Formula	Symmetry	Method	Result	observed
monoclinic NbSe₃	P2₁/m, monoclinic	r2SCAN+rVV10	energy above hull (E_hull) 29 meV atom⁻¹; atomization energy per atom 4.49 eV per atom; D(EF) 0.29 per eV per atom; unrenormalized Sommerfeld coefficient γ0 2.76 mJ/(mol K²); D_calc 6.41 g/cm³	NbSe3 (monoclinic, Pm): density 6.406 g/cm³
rhombohedral Ir₃Ta₂Mg₂	R3̄m, rhombohedral	r2SCAN	energy above hull (E_hull) 50 meV atom⁻¹; atomization energy per atom 6.37 eV per atom; D(EF) 0.31 per eV per atom; unrenormalized Sommerfeld coefficient γ0 5.18 mJ/(mol K²); D_calc 13.31 g/cm³; formation energy E_f calculated with spin–orbit coupling (SOC) -0.563 eV per atom	-
monoclinic Sc₄Y₃S₈	C2/m, monoclinic	r2SCAN	energy above hull (E_hull) 25 meV atom⁻¹; atomization energy per atom 5.71 eV per atom; D(EF) 0.39 per eV per atom; unrenormalized Sommerfeld coefficient γ0 13.8 mJ/(mol K²); D_calc 3.80 g/cm³	-
LaPd3Si	P4mm	r2SCAN	energy above hull (E_hull) 0.0 meV atom⁻¹; atomization energy per atom 5.09 eV per atom; D(EF) 0.55 per eV per atom; unrenormalized Sommerfeld coefficient γ0 6.45 mJ/(mol K²); D_calc 8.58 g/cm³	-
Cu3Ag	I4/mmm	r2SCAN	energy above hull (E_hull) 102 meV atom⁻¹; atomization energy per atom 3.54 eV per atom; D(EF) 0.28 per eV per atom; unrenormalized Sommerfeld coefficient γ0 2.64 mJ/(mol K²); D_calc 9.58 g/cm³	-
hexagonal In₃Ni₂La	P6/mmm, hexagonal	r2SCAN	energy above hull (E_hull) 49 meV atom⁻¹; atomization energy per atom 3.80 eV per atom; D(EF) 0.39 per eV per atom; unrenormalized Sommerfeld coefficient γ0 5.52 mJ/(mol K²); D_calc 8.21 g/cm³	-
monoclinic FeHf₂Si₂	C2/m, monoclinic	r2SCAN	energy above hull (E_hull) 8 meV atom⁻¹; atomization energy per atom 6.09 eV per atom; D(EF) 0.45 per eV per atom; unrenormalized Sommerfeld coefficient γ0 5.25 mJ/(mol K²); D_calc 9.95 g/cm³; formation energy E_f calculated with spin–orbit coupling (SOC) -0.747 eV per atom	-
monoclinic PtNi₈As₂	Cm, monoclinic	r2SCAN	energy above hull (E_hull) 101 meV atom⁻¹; atomization energy per atom 4.49 eV per atom; D(EF) 0.83 per eV per atom; unrenormalized Sommerfeld coefficient γ0 21.6 mJ/(mol K²); D_calc 10.28 g/cm³; formation energy E_f calculated with spin–orbit coupling (SOC) -0.072 eV per atom	-
tetragonal Sc₄Y	I4/mmm, tetragonal	r2SCAN	energy above hull (E_hull) 79 meV atom⁻¹; atomization energy per atom 3.97 eV per atom; D(EF) 1.11 per eV per atom; unrenormalized Sommerfeld coefficient γ0 13.05 mJ/(mol K²); D_calc 3.31 g/cm³	-
monoclinic Al₃Ag₂Y₂	C2/m, monoclinic	r2SCAN	energy above hull (E_hull) 52 meV atom⁻¹; atomization energy per atom 3.96 eV per atom; D(EF) 0.38 per eV per atom; unrenormalized Sommerfeld coefficient γ0 6.30 mJ/(mol K²); D_calc 5.49 g/cm³	-
trigonal InPd₄Ba₂Ge	P3̄m1, trigonal	r2SCAN	energy above hull (E_hull) 63 meV atom⁻¹; atomization energy per atom 4.01 eV per atom; D(EF) 0.51 per eV per atom; unrenormalized Sommerfeld coefficient γ0 9.68 mJ/(mol K²); D_calc 7.42 g/cm³	-
TiCrP	P-62m	r2SCAN	energy above hull (E_hull) 5 meV atom⁻¹; atomization energy per atom 4.79 eV per atom; D(EF) 0.40 per eV per atom; unrenormalized Sommerfeld coefficient γ0 2.85 mJ/(mol K²); D_calc 5.72 g/cm³	-
tetragonal MgAg₂SbS₄	I4̄, tetragonal	r2SCAN+rVV10	energy above hull (E_hull) 136 meV atom⁻¹; atomization energy per atom 3.36 eV per atom; D(EF) 0.26 per eV per atom; unrenormalized Sommerfeld coefficient γ0 4.96 mJ/(mol K²); D_calc 4.20 g/cm³; formation energy E_f calculated with spin–orbit coupling (SOC) -0.444 eV per atom	-
Mn5Ni8Sn3	R-3m	r2SCAN	energy above hull (E_hull) 22 meV atom⁻¹; atomization energy per atom 4.19 eV per atom; D(EF) 0.56 per eV per atom; unrenormalized Sommerfeld coefficient γ0 21.1 mJ/(mol K²); D_calc 8.55 g/cm³; formation energy E_f calculated with spin–orbit coupling (SOC) -0.238 eV per atom	-
FeRhIr2	I-4m2	r2SCAN	energy above hull (E_hull) 13 meV atom⁻¹; atomization energy per atom 6.20 eV per atom; D(EF) 0.56 per eV per atom; unrenormalized Sommerfeld coefficient γ0 5.32 mJ/(mol K²); D_calc 16.53 g/cm³; formation energy E_f calculated with spin–orbit coupling (SOC) -0.120 eV per atom	-
hexagonal InVTiC	P6̄m2, hexagonal	r2SCAN	energy above hull (E_hull) 7 meV atom⁻¹; atomization energy per atom 5.45 eV per atom; D(EF) 0.42 per eV per atom; unrenormalized Sommerfeld coefficient γ0 3.92 mJ/(mol K²); D_calc 6.62 g/cm³	-
tetragonal AlPt₄Zr₂Si₃	P4̄m2, tetragonal	r2SCAN	energy above hull (E_hull) 76 meV atom⁻¹; atomization energy per atom 6.20 eV per atom; D(EF) 0.26 per eV per atom; unrenormalized Sommerfeld coefficient γ0 6.2 mJ/(mol K²); D_calc 10.93 g/cm³; formation energy E_f calculated with spin–orbit coupling (SOC) -1.022 eV per atom	-
orthorhombic Rh₅NbHf₆	Immm, orthorhombic	r2SCAN	energy above hull (E_hull) 30 meV atom⁻¹; atomization energy per atom 6.75 eV per atom; D(EF) 0.64 per eV per atom; unrenormalized Sommerfeld coefficient γ0 18.2 mJ/(mol K²); D_calc 13.32 g/cm³; formation energy E_f calculated with spin–orbit coupling (SOC) -0.771 eV per atom	-
orthorhombic GaSc₃O	Cmcm, orthorhombic	r2SCAN	energy above hull (E_hull) 0.0 meV atom⁻¹; atomization energy per atom 5.20 eV per atom; D(EF) 0.63 per eV per atom; unrenormalized Sommerfeld coefficient γ0 7.50 mJ/(mol K²); D_calc 4.40 g/cm³	-
CeNi	Cmcm	r2SCAN	energy above hull (E_hull) 123 meV atom⁻¹; atomization energy per atom 4.58 eV per atom; D(EF) 1.93 per eV per atom; unrenormalized Sommerfeld coefficient γ0 9.08 mJ/(mol K²); D_calc 8.05 g/cm³	Sommerfeld coefficient 85 mJ/(mol K²)
orthorhombic WCaB₄	Pbam, orthorhombic	r2SCAN	energy above hull (E_hull) 49 meV atom⁻¹; atomization energy per atom 6.18 eV per atom; D(EF) 0.08 per eV per atom; unrenormalized Sommerfeld coefficient γ0 1.14 mJ/(mol K²); D_calc 7.02 g/cm³; formation energy E_f calculated with spin–orbit coupling (SOC) -0.368 eV per atom	-
NdNiC2	Amm2	r2SCAN	energy above hull (E_hull) 0.0 meV atom⁻¹; D(EF) 0.38 per eV per atom; unrenormalized Sommerfeld coefficient γ0 3.60 mJ/(mol K²); D_calc 7.12 g/cm³	-
cubic Pt₃BaAs₃	Pm3̄n, cubic	r2SCAN	energy above hull (E_hull) 129 meV atom⁻¹; atomization energy per atom 4.64 eV per atom; D(EF) 0.65 per eV per atom; unrenormalized Sommerfeld coefficient γ0 10.78 mJ/(mol K²); D_calc 9.63 g/cm³; formation energy E_f calculated with spin–orbit coupling (SOC) -0.660 eV per atom	-
tetragonal PtRhCoFe	I4̄m2, tetragonal	r2SCAN	energy above hull (E_hull) 32 meV atom⁻¹; atomization energy per atom 5.31 eV per atom; D(EF) 0.58 per eV per atom; unrenormalized Sommerfeld coefficient γ0 5.44 mJ/(mol K²); D_calc 12.84 g/cm³; formation energy E_f calculated with spin–orbit coupling (SOC) -0.175 eV per atom	-
monoclinic SnInSr₂	P2₁/m, monoclinic	r2SCAN	energy above hull (E_hull) 11 meV atom⁻¹; atomization energy per atom 3.02 eV per atom; D(EF) 0.45 per eV per atom; unrenormalized Sommerfeld coefficient γ0 4.28 mJ/(mol K²); D_calc 4.76 g/cm³; formation energy E_f calculated with spin–orbit coupling (SOC) -0.710 eV per atom	-
tetragonal ReMnMg₂N₄	I4̄2m, tetragonal	r2SCAN	energy above hull (E_hull) 71 meV atom⁻¹; atomization energy per atom 4.80 eV per atom; D(EF) 0.25 per eV per atom; unrenormalized Sommerfeld coefficient γ0 4.64 mJ/(mol K²); D_calc 5.67 g/cm³; formation energy E_f calculated with spin–orbit coupling (SOC) -0.622 eV per atom	-
orthorhombic Ag₂Pd₂Sr₇	Imm2, orthorhombic	r2SCAN	energy above hull (E_hull) 42 meV atom⁻¹; atomization energy per atom 2.73 eV per atom; D(EF) 0.56 per eV per atom; unrenormalized Sommerfeld coefficient γ0 14.4 mJ/(mol K²); D_calc 4.52 g/cm³	-
orthorhombic ZnRu₂Ca₂	Immm, orthorhombic	r2SCAN	energy above hull (E_hull) 9 meV atom⁻¹; atomization energy per atom 3.75 eV per atom; D(EF) 0.36 per eV per atom; unrenormalized Sommerfeld coefficient γ0 4.25 mJ/(mol K²); D_calc 5.61 g/cm³	-
monoclinic BiY₄AsTe₂	P2/m, monoclinic	r2SCAN+rVV10	energy above hull (E_hull) 29 meV atom⁻¹; atomization energy per atom 5.05 eV per atom; D(EF) 0.41 per eV per atom; unrenormalized Sommerfeld coefficient γ0 7.76 mJ/(mol K²); D_calc 6.54 g/cm³; formation energy E_f calculated with spin–orbit coupling (SOC) -1.542 eV per atom	-
SrPd2Cu3	P6/mmm	r2SCAN	energy above hull (E_hull) 28 meV atom⁻¹; atomization energy per atom 3.92 eV per atom; D(EF) 0.30 per eV per atom; unrenormalized Sommerfeld coefficient γ0 4.20 mJ/(mol K²); D_calc 8.11 g/cm³	-
orthorhombic Sn₄CuIrLa₂	Amm2, orthorhombic	r2SCAN	energy above hull (E_hull) 9 meV atom⁻¹; atomization energy per atom 4.68 eV per atom; D(EF) 0.37 per eV per atom; unrenormalized Sommerfeld coefficient γ0 7.04 mJ/(mol K²); D_calc 8.44 g/cm³; formation energy E_f calculated with spin–orbit coupling (SOC) -0.682 eV per atom	-
monoclinic Cu₂PdY₂	C2/m, monoclinic	r2SCAN	energy above hull (E_hull) 55 meV atom⁻¹; atomization energy per atom 4.49 eV per atom; D(EF) 0.62 per eV per atom; unrenormalized Sommerfeld coefficient γ0 7.30 mJ/(mol K²); D_calc 6.82 g/cm³	-